Computed values

Compound & Space group & Method & Remark & Result \\
\hline
Ge1 La3 N2 & I4/mmm, no. 139 & PET-OMat-S (machine-learned potential) & - & unit cell volume 288.7 Å³; number of atoms in the cell 12 \\
Sc1 Te6 Tm3 & C2/m, no. 12 & r2SCAN meta-GGA & - & cell volume (Z = 2) 658.8 Å³ \\
Ti2MoGe2 & C2/m & r2SCAN+SOC & - & unit cell volume 162.5 Å³; number of atoms in the cell 10 \\
Y2ZnPd3 & R-3m & MS1 & - & unit cell volume (hexagonal axes, Z = 3) 331.8 Å³; volume per atom 18.43 Å³ \\
Fe1 Nb1 P1 & Pnma, no. 62 & DFT (PBE) & - & unit-cell volume 154.3 Å³; number of atoms in the cell 12 \\
Co1 Ru5 & P-3m1, no. 164 & WC & - & cell volume 156.5 Å³; number of atoms in the cell 12 \\
Cl4 Mg1 Na2 & Cmmm, no. 65 & DFT (PBEsol) & - & unit cell volume (14 atoms) 336.9 Å³; volume per atom 24.06 Å³ \\
P2 S2 Se1 & Immm, no. 71 & DFT-LDA & - & cell volume (10 atoms) 181.2 Å³ \\
W2Ni & I4/mcm & HSE06 hybrid DFT & - & unit cell volume 167.0 Å³; number of atoms in the cell 12; volume per atom 13.91 Å³ \\
Al5 As4 Sb1 & Imm2, no. 44 & DFT (PBEsol) & - & volume of the unit cell 481.8 Å³; number of formula units Z 2; volume per atom 24.09 Å³ \\
Cs3KAu2P2 & Pm & PET-OMat-S+D3(BJ) (machine-learned potential) & - & unit cell volume 261.2 Å³; number of formula units Z 1 \\
Hf2 N1 & Pnnm, no. 58 & r2SCAN meta-GGA & - & unit cell volume (6 atoms) 91.90 Å³ \\
Cd1 Ga1 Pd6 & P-6m2, no. 187 & r2SCAN meta-GGA & - & unit-cell volume 122.5 Å³; number of formula units Z 1 \\
Cu2 Sn1 Te3 & Imm2, no. 44 & PET-MAD-S 1.6 (machine-learned potential) & - & cell volume V 344.9 Å³; number of formula units Z 2 \\
Cr1 Cs2 I6 In1 & Fm-3m, no. 225 & HSE06 hybrid DFT & not the ground state & volume of the conventional unit cell 1767 Å³; number of formula units Z 4; volume per atom 44.17 Å³ \\
As1 B4 Bi1 P2 & Pmm2, no. 25 & GFN1-xTB (tight binding) & - & cell volume V 111.0 Å³; number of formula units Z 1 \\
Al3 As1 In1 P3 & P3m1, no. 156 & MACE-MPA-0 (machine-learned potential) & - & volume of the conventional unit cell 182.2 Å³; number of atoms in the cell 8; volume per atom 22.77 Å³ \\
Al4 Nb1 Ta3 V4 & Pmm2, no. 25 & DFT (PBEsol) & - & unit cell volume 181.8 Å³; number of formula units Z 1 \\
ScMgMo & P4/nmm & r2SCAN meta-GGA & - & cell volume 121.9 Å³; number of atoms in the cell 6 \\
Ag1 Au3 In1 Y1 & R3m, no. 160 & DFT-LDA & doubtful & unit cell volume (hexagonal axes) 345.0 Å³; number of formula units Z 3; volume per atom 19.17 Å³ \\
Ge2 Mg1 Rh2 Y1 & P-3m1, no. 164 & DFT (PBEsol) & - & cell volume V 102.4 Å³; number of atoms in the cell 6 \\
Al3 Fe4 Si1 & P4/mmm, no. 123 & MACE-MPA-0 (machine-learned potential) & - & unit cell volume (8 atoms) 90.12 Å³ \\
Ca1 Ge4 Mg1 O10 & Pmc21, no. 26 & rigid-ion Morse (force field) & - & cell volume V (Z = 2) 343.1 Å³ \\
La1 Pd1 & Cmcm, no. 63 & SevenNet-0 (machine-learned potential) & - & cell volume (Z = 4) 207.8 Å³ \\
As1 In3 P2 & P3m1, no. 156 & revTPSS & - & conventional cell volume 160.5 Å³; number of atoms in the cell 6; volume per atom 26.76 Å³ \\
C16 Nb1 O48 Ti7 & P-1, no. 2 & r2SCANh & - & unit cell volume 844.6 Å³; number of atoms in the cell 72 \\
Ta3Cu2 & I4/mmm & DFT (PBEsol) & - & conventional cell volume 153.1 Å³; number of atoms in the cell 10 \\
WC-type MoP & - & DFT-LDA & - & volume of the conventional unit cell (2 atoms) 27.94 Å³ \\
H6 O11 Zr4 & C2, no. 5 & r2SCAN meta-GGA & - & unit cell volume 1247 Å³; number of formula units Z 6 \\
Cu1 P2 Pa1 & P3m1, no. 156 & r2SCAN meta-GGA & - & unit cell volume (4 atoms) 82.76 Å³ \\
full-Heusler YPd2Sb & - & r2SCAN meta-GGA & - & volume of the conventional unit cell (16 atoms) 311.2 Å³ \\
Al4 Ca1 Ge2 Hg1 & R-3m, no. 166 & DFT (PBEsol) & - & cell volume (hexagonal axes, Z = 3) 497.4 Å³ \\